r²SCAN+rVV10 run on bismuth oxyfluoride (Pnma) (remark: without LO-TO splitting) finished: highest zone-center phonon = 516 cm⁻¹
r²SCAN run on YPdCuGa₂ (I4̄m2) finished: mean Bader charge (Y) = 1.76 e, mean Bader charge (Pd) = -0.93 e, mean Bader charge (Cu) = -0.33 e, mean Bader charge (Ga) = -0.24 e
PBEsol run on AuInTe2 (P1), +1.6% biaxial strain in the (001) plane, other dimensions held finished: energy relative to the unstrained cell = 3.417 meV/atom, mean in-plane stress, positive in tension = 1.095 GPa
r²SCAN+rVV10 run on In(101) [I4/mmm]/V₆Si₅(110) [Ibam], fit 4 finished: work of separation = 2.04 J/m², shortest distance across = 2.77 Å, contact potential = -0.971 eV
r²SCAN run on Ni₂Pt₃ (R3̄m) finished: nearest neighbours (Ni–Pt) = 2.59 Å
r²SCAN run on Ta₃V₂C₅ (R3̄m) finished: density of states within about 0.4 eV of the Fermi level = 0.423 states/eV per atom
DD-RSH-CAM run on Hg₃BeTe₄ (I4̄2m), vacant Te site (remark: further charges may be stable) finished: transition level above valence band (+2/0) = 0.42 eV, transition level below conduction band (+2/0) = 0.62 eV, transition level above valence band (0/-2) = 0.95 eV, transition level below conduction band (0/-2) = 0.09 eV
r²SCAN run on Sc₆SiTe₃S₂ (C2/m) finished: states at the Fermi level per eV per atom of its element (Sc 3d) = 0.80, states at the Fermi level per eV per atom of its element (Si 3p) = 0.078, states at the Fermi level per eV per atom of its element (Te 5s) = 0.005, states at the Fermi level per eV per atom of its element (Te 5p) = 0.081, states at the Fermi level per eV per atom of its element (S 3p) = 0.037
TM run on Ag₄CaP₂ (R3̄m) finished: formation energy = -0.26 eV per atom
PBEsol run on Zr2P2O (C2/m), -1% biaxial strain in the (100) plane finished: volume = 17.8 Å³ per atom
r²SCAN+U run on inverse spinel copper cobaltite (Imma) finished: bulk modulus = 204 GPa
r²SCAN run on LaScPt₂Zn (I4̄m2), -3% biaxial strain in the (001) plane finished: volume = 20.3 Å³ per atom